First-principles data

| crystal | space group | method | per-atom electron population of the occupied La(5d) states | centroid of the occupied La 5d PDOS (E<sub>F</sub> = 0) [eV] | per-atom electron population of the occupied La(4f) states | centroid of the occupied La 4f PDOS (E<sub>F</sub> = 0) [eV] | per-atom electron population of the occupied Co(3d) states | centroid of the occupied Co 3d PDOS (E<sub>F</sub> = 0) [eV] |
|---|---|---|---|---|---|---|---|---|
| La<sub>2</sub>Co | R-3m, #166 | r2SCAN | 2.3 | -1.57 | 0.2 | -1.35 | 8.0 | -1.57 |